Task: estimate the PBE result for InGa3Al2N6 (Cm).
Answer: conventional cell volume (Z = 2) 288.9 Å³

Q: What does PBE+D3(BJ) give for rhombohedral Al2TeSe (R3m)?
A: The conventional cell volume (hexagonal axes) is 328.4 Å³ and the number of formula units Z is 3.